{"formula": "Cd2Hg4TeS3Se2", "sg": "P1", "xc": "HSE06", "remark": "doubtful: it includes the strain energy of another functional's geometry", "E_mix (ref. CdHg2S2Se and CdHg2Te2Se, both Cmc21) [meV per atom]": 9.669}